Calculated properties

* Pt5NiFe4 in P4/mmm: r2SCAN μ_Ni 0.97 μ_B
* IrRbO4 in C2/c: r2SCAN mean atoms-in-molecules (AIM) basin volume for Rb 26.6 Å3, mean atoms-in-molecules (AIM) basin volume for Ir 10.8 Å3, mean atoms-in-molecules (AIM) basin volume for O 15.9 Å3
* PtSrAsO6 in P312: r2SCAN magnitude of the As quadrupole coupling constant 21.2 MHz, highest ν_NQR(As) 10.6 MHz, V_zz at the O nucleus -10.4 ×10²¹ V/m², EFG asymmetry parameter η at the O site 0.89, magnitude of the O quadrupole coupling constant 6.46 MHz, highest ν_NQR(O) 1.74 MHz
* NbCrGaO6 in P4_2nm: r2SCAN computed smallest valence-to-conduction band separation at the same k-point 0.26 eV
* Ni14CuAl in Amm2: r2SCAN number of 3d electrons per nickel atom in filled states 8.8, occupied Ni 3d band centre relative to E_F -2.24 eV, number of 3d electrons per copper atom in filled states 9.7, occupied Cu 3d band centre relative to E_F -3.33 eV, number of 3p electrons per aluminum atom in filled states 2.6, occupied Al 3p band centre relative to E_F -4.49 eV
* Cu2Zn3P4O16 in P1: r2SCAN+U (remark: the magnetic order is undecided) net magnetization 0.00 Bohr magnetons per atom
* ZnZrBaAs3 in P2_1/m: HSE06 computed bandgap 0.00 eV
* Rh9Y2B6 in P6/mmm: r2SCAN free-carrier plasma energy without interband screening 3.59 eV, minimum Drude plasma frequency over polarization directions 3.42 eV, lowest plasmon frequency 16.74 eV, solar absorptance α_s (opaque) 49 %, VLT (10 nm film) 30 %, spectral extent of optical hyperbolicity 0.00 eV